Simulation summary

Compound  Symmetry  Case  Functional  Calculated band gap E$_g$ [eV]  experimental value
BiGaO3  Pcca  -  hybrid DFT (HSE06)  3.1  -
Al$_3$PtHf$_2$  Cmmm  on the lattice of Ti2PtAl3  TM  0.0  -
tungsten monoboride  Cmcm  on the lattice of CrB  MS-B86bl  0.0  unstrained WB (I41/amd): band gap 0 eV (a metal, no gap)
Ca2PdPt3As4  P-4m2  -  DFT (r2SCAN)  0.0  -